{"compound": "low quartz (SiO2)", "method": "non-SCC DFTB (tight binding)", "unit cell volume (Z = 3) [Å³]": 110.6}
{"compound": "trigonal ordered Sc0.5Ga0.5N", "space_group": "P-3m1", "method": "DFT (PBEsol)", "unit cell volume [Å³]": 123.8, "number of atoms in the cell": 12, "volume per atom [Å³]": 10.32}
{"compound": "simple cubic Sb", "method": "TPSS", "unit cell volume [Å³]": 29.62, "number of atoms in the cell": 1}
{"compound": "tetragonal LaY2In", "space_group": "P4/mmm", "method": "DFT (PBEsol)", "unit cell volume [Å³]": 116.2, "number of atoms in the cell": 4, "volume per atom [Å³]": 29.04}
{"compound": "TeO3", "space_group": "Im-3", "method": "r2SCAN meta-GGA", "unit cell volume [Å³]": 385.0, "number of formula units Z": 8}
{"compound": "hexagonal AlN", "space_group": "P6_122", "method": "r2SCAN meta-GGA", "unit cell volume (12 atoms) [Å³]": 193.1, "volume per atom [Å³]": 16.09}
{"compound": "AuAl", "space_group": "P-6m2", "method": "HSE12s", "unit cell volume [Å³]": 37.21, "number of atoms in the cell": 2, "volume per atom [Å³]": 18.61}
{"compound": "orthorhombic TiWRu3Co2Ni", "space_group": "I2_12_12_1", "method": "MACE-MPA-0 (machine-learned potential)", "unit cell volume (Z = 4) [Å³]": 420.7, "volume per atom [Å³]": 13.15}
{"compound": "tetragonal MnPtO4", "space_group": "I4_1md", "method": "r2SCAN+U", "unit cell volume [Å³]": 241.7, "number of atoms in the cell": 24}
{"compound": "PbCd3SeTe3", "space_group": "Pmm2", "method": "r2SCAN meta-GGA", "unit cell volume [Å³]": 291.5, "number of atoms in the cell": 8}
{"compound": "rhombohedral Mg2Zn5STe6", "space_group": "R3m", "method": "SevenNet-0+D3(BJ) (machine-learned potential)", "unit cell volume (hexagonal axes) [Å³]": 1186, "number of formula units Z": 3}
{"compound": "monoclinic ordered Sn0.5Ge0.25Si0.25", "space_group": "Cm", "method": "GFN1-xTB (tight binding)", "unit cell volume [Å³]": 223.2, "number of atoms in the cell": 8, "volume per atom [Å³]": 27.90}
{"compound": "InAs", "method": "r2SCAN+D3(BJ)", "unit cell volume [Å³]": 224.7, "number of atoms in the cell": 8}
{"compound": "V3Pt2", "space_group": "Fmmm", "method": "r2SCAN meta-GGA", "unit cell volume (Z = 4) [Å³]": 280.3}
{"compound": "Sc6GaN7", "space_group": "R-3m", "method": "DFT (PBE)", "unit cell volume (hexagonal axes, 42 atoms) [Å³]": 471.6}
{"compound": "rhombohedral AgCl3", "space_group": "R-3m", "method": "r2SCAN meta-GGA", "unit cell volume (hexagonal axes) [Å³]": 314.3, "number of formula units Z": 3}